{"formula": "CsSbO3", "sg": "R-3", "xc": "r2SCAN+rVV10", "hole effective mass in the ab plane [m_0]": 6.7, "hole effective mass along the c axis [m_0]": 8.3}
{"formula": "Mg4RuCu3", "sg": "P4/mmm", "case": "same cell size and shape as Mg4RuAg3", "xc": "BEEF-vdW", "calculated band-gap energy [eV]": 0.00}
{"formula": "Ta4CuPtAl4", "sg": "Amm2", "xc": "PET-OMat-S (machine-learned potential)", "lowest optical-branch frequency at the BZ center (negative for an imaginary mode) [1/cm]": 76.11}
{"formula": "defect chalcopyrite ZnGa2Se4", "sg": "I-4", "case": "electrons", "xc": "r2SCAN with spin–orbit coupling", "peak thermoelectric power factor per relaxation time at room temperature for a thermopower magnitude of 100 μV/K or more [×10¹⁰ W/(m K² s)]": 1.6, "peak thermoelectric power factor per relaxation time at 600 K for a thermopower magnitude of 100 μV/K or more [×10¹⁰ W/(m K² s)]": 4.5}
{"formula": "LaSe2", "sg": "C2/m", "xc": "LDA", "lowest optical-branch frequency at the BZ center (negative for an imaginary mode) [1/cm]": 54.74}
{"formula": "ZnNi2O4", "sg": "I4_1/amd", "xc": "r2SCAN+U", "average atomic basin volume of zinc from Bader analysis [Å^3]": 10.4, "average atomic basin volume of nickel from Bader analysis [Å^3]": 7.5, "average atomic basin volume of oxygen from Bader analysis [Å^3]": 10.9}
{"formula": "Rb3Ag2SnCl9", "sg": "P-3m1", "xc": "r2SCAN+rVV10", "interband absorption onset energy [eV]": 0.86, "percentage of solar radiation absorbed by an opaque slab [%]": 88, "luminous transmittance of a 10 nm thick film [%]": 84, "bandwidth of hyperbolic dispersion [eV]": 0.00, "mean interband ε″ (800–2500 nm)": 1.2}
{"formula": "LuHCl", "sg": "R-3m", "case": "two-dimensional structure, 3-layer slab", "xc": "optPBE-vdW", "average DOS within approximately ±0.2 eV of the Fermi level [states/eV per atom]": 0.141}
{"formula": "Sr4CaSi2", "sg": "C2/m", "xc": "r2SCAN", "ΔE vs. competing phases [meV/atom]": 19, "density of states at the Fermi level [per eV per atom]": 0.14}
{"formula": "full-Heusler ScPd2Sn", "xc": "r2SCAN", "phonon energy ħω below which 50% of the resistivity ρ(77 K) arises [meV]": 6.6}
{"formula": "CaBi4O9", "sg": "P2/c", "xc": "r2SCAN", "wavenumber of the highest-lying longitudinal polar phonon [1/cm]": 631}
{"formula": "CdB2SiO6", "sg": "R-3", "xc": "MACE-MPA-0 (machine-learned potential)", "cell volume per atom [Å3/atom]": 9.4}
{"formula": "geikielite (MgTiO3)", "sg": "R-3", "case": "Pm on Mg's site", "xc": "r2SCAN with HSE06 band edges", "remark": "further charges may be stable; 4f levels left out", "donor level (1+/0) above Ev [eV]": 4.21, "donor level (1+/0) below Ec [eV]": 1.10}
{"formula": "monoclinic InVO4", "sg": "C2/m", "case": "zirconium substitutional on vanadium (Zr_V) (site 1 of 2), sublattice concentration 1/4", "xc": "HSE06", "cell length a [Å]": 9.961, "b-axis length [Å]": 10.02, "length of lattice vector c [Å]": 7.060, "⟨dNN⟩ (dopant site, 4-fold coordination) [Å]": 2.006, "volume change per atom [%]": 2.385}
{"formula": "a-As–Se–S (33 at.% As, 43 at.% Se and 24 at.% S)", "xc": "r2SCAN+rVV10", "remark": "a learned potential made the glass; its conductivities tend to be high", "Cahill-Pohl minimum thermal conductivity at room temperature [W/m·K]": 0.26, "Cahill–Pohl κ_min in the high-temperature limit [W/m·K]": 0.27, "longitudinal acoustic velocity [km/s]": 2.18, "vT [km/s]": 1.13}
{"formula": "Zr2Te", "sg": "Pnma", "case": "(101) surface, ending in Zr over Zr, Zr, 2 Te and Zr", "xc": "r2SCAN", "γ_surf [J/m2]": 1.25}
{"formula": "low-temperature phase MnBi", "sg": "P6_3/mmc", "xc": "r2SCAN", "remark": "without LO-TO splitting", "highest-frequency Γ mode without LO–TO splitting [1/cm]": 205}
{"formula": "vacancy-ordered double perovskite Cs2HfI6", "case": "p-type transport", "xc": "HSE06 with spin–orbit coupling", "(S²σ/τ)_max at room temperature [×10¹⁰ W/(m K² s)]": 19, "(S²σ/τ)_max at T = 600 K [×10¹⁰ W/(m K² s)]": 47, "(S²σ/τ)_max at T = 900 K [×10¹⁰ W/(m K² s)]": 60}
{"formula": "Sc3Ga", "sg": "Pm-3m", "xc": "PBEsol", "cell volume per atom [Å3/atom]": 20.2}
{"formula": "Cs2K2HgAs2", "sg": "R-3m", "xc": "r2SCAN+rVV10 shifted to the HSE06 gap", "RI (long-wavelength limit)": 2.38, "optical permittivity ε_opt": 5.66, "real refractive index (589 nm)": 3.09, "long-wavelength birefringence": 0.683, "birefringence value (Δn) at λ = 589 nm": 1.510, "photon energy at which the direct absorption coefficient reaches 1 μm⁻¹ [eV]": 1.98}
{"formula": "RbLiSe", "sg": "P4/nmm", "xc": "r2SCAN+rVV10 and r2SCAN", "Froehlich coupling parameter of the electron polaron": 1.68, "electron-polaron binding energy Eb [meV]": 44, "e⁻ polaron eff. mass [m_0]": 0.39, "valence-band Fröhlich constant": 3.69, "hole polaron binding energy [meV]": 98, "hole effective mass including the polaron correction [m_0]": 3.5}
{"formula": "WC-type MoC", "case": "sheared by +1.8% between the [0001] and [11-20] axes", "xc": "r2SCAN", "average DOS within approximately ±0.2 eV of the Fermi level [states/eV per atom]": 0.197, "mean Fermi speed [10⁵ m/s]": 5.813, "E(ε) − E(0) [meV/atom]": 2.771, "τ [GPa]": 4.766}
{"formula": "Pd5Au6Sn", "sg": "Immm", "xc": "r2SCAN", "Vzz at the Sn nucleus [×10²¹ V/m²]": 15.9, "EFG asymmetry parameter η at the Sn site": 0.14}
{"formula": "Sn3S4Se2", "sg": "C2/m", "case": "-1.5% uniaxial strain along [010]", "xc": "PBEsol+D3(BJ)", "calculated band-gap energy [eV]": 0.68}